Computed values

Task: estimate the r2SCAN result for CuLi6Cl8 in I4/mmm, No. 139.
Answer: density 2.43 g/cm^3

Task: estimate the r2SCAN+U result for Cu2MnV3P6O24 in P1, No. 1.
Answer: density 3.50 g/cm^3